{"formula": "BaPb3Ti2Nb2O12", "sg": "#107", "xc": "PBEsol+DMFT", "Sommerfeld constant [mJ/(mol K²)]": 17.66}